Simulation summary

[r2SCAN meta-GGA] SnIrMg4 (P-1, No. 2): EFG Vzz (Sn) = 10.0 ×10²¹ V/m², EFG asymmetry parameter η at the Sn site = 0.53